We ran r2SCAN with HSE06's shift on amorphous Ge₂₀As₃₀Te₃₉S₁₁ (remark: a learned potential made the glass) and found that its refractive index n at λ = 1550 nm is 3.816.

When amorphous Ge₁₆As₂₀Te₃₅Se₂₉ is calculated with r2SCAN with HSE06's shift (remark: a learned potential made the glass), the refractive index n at λ = 1550 nm is 3.487.

We ran r2SCAN with HSE06's shift on amorphous Ge₂₀Te₅₁Se₂₉ (remark: a learned potential made the glass) and found that its refractive index n at λ = 1550 nm is 3.685.

When amorphous As44Se56 is calculated with r2SCAN with HSE06's shift (remark: a learned potential made the glass), the refractive index n at λ = 1550 nm is 2.856.